We ran DFT (PBEsol) on In₃NAs₂ (P3m1, trigonal) and found that its cell volume V is 282.6 Å³, its number of formula units Z is 2 and its volume per atom is 23.55 Å³.
When HfPd₂Ag₃ (P4/nmm, tetragonal) is calculated with DFT (r2SCAN), the unit cell volume (Z = 2) is 201.0 Å³.
When Zn₁₀Pd₃O₁₆ (Pmmm, orthorhombic) is calculated with hybrid DFT (HSE06), the volume of the unit cell is 312.9 Å³, the number of atoms in the cell is 29 and the volume per atom is 10.79 Å³.
We ran DFT (PBEsol) on Al₃NAs₂ (P3̄m1, trigonal) and found that its cell volume (Z = 1) is 87.41 Å³ and its volume per atom is 14.57 Å³.
We ran PET-OMat-S (machine-learned potential) on BeCdHg₄Zn₂Te₈ (Cm, monoclinic) and found that its unit cell volume is 1056 Å³, its number of formula units Z is 2 and its volume per atom is 32.99 Å³.
We ran DFT (r2SCAN) on Rb2SnAs2 (Ibam) and found that its cell volume is 737.4 Å³ and its number of formula units Z is 4.
When Hf₂TiSnS₈ (C2/m, monoclinic) is calculated with rVV10, the cell volume V is 537.4 Å³, the number of atoms in the cell is 24 and the volume per atom is 22.39 Å³.
We ran MACE-MPA-0 (machine-learned potential) on Lu₅SbBi₄ (I4/m, tetragonal) and found that its unit cell volume is 590.8 Å³ and its number of formula units Z is 2.
We ran LAK on Ru3Ir (Pmm2) and found that its conventional cell volume is 56.71 Å³ and its number of atoms in the cell is 4.
When TmMgGa (P6̄2m, hexagonal) is calculated with DFT (r2SCAN), the unit cell volume is 194.1 Å³ and the number of formula units Z is 3.
When CdZnO₂ (P3m1, trigonal) is calculated with DFT (r2SCAN), the conventional cell volume (4 atoms) is 55.65 Å³.
When NaBiTe2 (Fd-3m) is calculated with DFT (r2SCAN), the unit cell volume (64 atoms) is 2102 Å³ and the volume per atom is 32.84 Å³.
When CsRb₃S₂ (P4̄m2, tetragonal) is calculated with vdW-DF, the cell volume V is 258.0 Å³, the number of formula units Z is 1 and the volume per atom is 43.00 Å³.
When Fr₃Y₂LuS₆ (C2/m, monoclinic) is calculated with PET-MAD-S 1.6+D3(BJ) (machine-learned potential), the unit cell volume is 700.8 Å³ and the number of formula units Z is 2.
We ran DFT (r2SCAN) on Pd₈Ag₂Al (C2/m, monoclinic) and found that its conventional cell volume is 333.5 Å³, its number of formula units Z is 2 and its volume per atom is 15.16 Å³.
When ZnSnO3 (R32) is calculated with DFT (PBEsol), the conventional cell volume (hexagonal axes, Z = 6) is 343.1 Å³.
We ran DFT (r2SCAN) on In (Fm-3m) and found that its cell volume (4 atoms) is 104.5 Å³.
We ran hybrid DFT (HSE06) on Cd3ZnSe4 (I-42m) and found that its conventional cell volume (16 atoms) is 438.5 Å³ and its volume per atom is 27.41 Å³.
When InB₃N₂P₂ (P3m1, trigonal) is calculated with rev-vdW-DF2, the unit cell volume is 111.4 Å³ and the number of atoms in the cell is 8.
When Ir₂SiSb₂Te (P2₁, monoclinic) is calculated with HSEsol, the unit cell volume is 242.5 Å³ and the number of atoms in the cell is 12.
When Ca2SeF2 (I4/mmm) is calculated with DFT (LDA), the unit-cell volume (Z = 2) is 165.1 Å³.
When Sc₃MgNi₄ (R3̄m, rhombohedral) is calculated with DFT (r2SCAN), the volume of the unit cell (hexagonal axes) is 364.3 Å³ and the number of formula units Z is 3.
When rock-salt LaAs (Fm3̄m, cubic) is calculated with PBE+D4, the cell volume V is 232.1 Å³, the number of formula units Z is 4 and the volume per atom is 29.02 Å³.
When Be2BC (R-3m) is calculated with DFT (PBE), the volume of the unit cell (hexagonal axes) is 161.0 Å³, the number of atoms in the cell is 24 and the volume per atom is 6.710 Å³.